{"formula": "Ca-Mg-Ni compound CaMg6Ni6", "sg": "#71", "xc": "DFT (r2SCAN)", "conventional cell volume [Å³]": 399.4, "number of formula units Z": 2, "volume per atom [Å³]": 15.36}
{"formula": "Au-Ni-Sn compound Au2NiSn", "sg": "#123", "xc": "DFT (r2SCAN)", "conventional cell volume (Z = 1) [Å³]": 66.95}